First-principles data

[r2SCAN meta-GGA] Ta6MnSn2 (P-62m): average net Bader charge per Ta atom = 0.54 e, average net Bader charge per Mn atom = -1.12 e, average net Bader charge per Sn atom = -1.07 e
[DFT (PBEsol)] perovskite YGaO3 (Pnma): atomic volume = 10.9 Å3/atom
[DFT (PBEsol)] ScAg2InO4 (P-3m1): elastic stiffness coefficient c13 = 91.03 GPa, elastic stiffness coefficient c33 = 338.0 GPa, elastic stiffness coefficient c44 = 12.14 GPa, Hill-averaged Poisson ratio = 0.375
[r2SCAN meta-GGA] ScNb2MoC3H (R3m): G = 122 GPa, E-modulus = 312 GPa
[r2SCAN meta-GGA] Co80B20 glass (remark: a learned potential made the glass): mass density = 8.38 g/cc
[PBEsol+DMFT] Co4AgNiAl2 (Cmmm): max. long-lived d moment (PM state) = 0.674 μB, largest instantaneous d-shell magnetic moment = 1.510 μB, mass enhancement m*/m = 2.104
[r2SCAN meta-GGA] Y2RhPt (Amm2): Y 4d partial density of states at the Fermi level per eV per Y atom = 0.55, Rh 4d partial density of states at the Fermi level per eV per Rh atom = 0.24, Pt 5d partial density of states at the Fermi level per eV per Pt atom = 0.13
[HSE06 hybrid DFT] Nb9Fe2Ru (C2/m), +1% biaxial strain in the (001) plane: computed band gap = 0.00 eV
[r2SCAN meta-GGA] double perovskite La2NiTiO6, (010) face: specific surface energy = 1.26 J m⁻²
[r2SCAN meta-GGA] Sc2HfIn3 (P4/mmm): bulk resistivity × MFP, c direction = 24.96 10⁻¹⁶ Ω m²
[r2SCAN meta-GGA] IrP3O9 (P-1), 300 K: phonon frequency at 50% of cumulative κ_lat (grain size 100 nm) = 72 cm⁻¹, phonon frequency at 90% of cumulative κ_lat (grain size 100 nm) = 235 cm⁻¹
[r2SCAN meta-GGA] LiIrIn2 (Fm-3m): σ_abs/V for a small spherical nanoparticle in water at λ = 400–700 nm = 24 μm²/μm³, σ_abs/V for a small spherical nanoparticle in water at λ = 700–1350 nm = 6.5 μm²/μm³
[r2SCAN+rVV10 with HSE06 band edges] Fm-3m ScSe(100) on Pbcn CaNb2O6(110) (remark: this method failed a lab check: a barrier's change between two metals on one substrate): φ_Bn = 0.454 eV, φ_Bp = 4.83 eV
[r2SCAN+U] Cu3CoF8 (P1): ΔE_hull = 84 meV per atom, ρ = 4.19 g/cc
[r2SCAN meta-GGA] LaIrGe3 (I4mm): maximum phonon energy = 34 meV
[r2SCAN+rVV10] F-43m ZnSe(110) on I-42d CuGaSe2(110): separation work = 1.07 J m⁻², smallest cross-interface atomic separation = 2.38 Å, interfacial dipole energy = -0.155 eV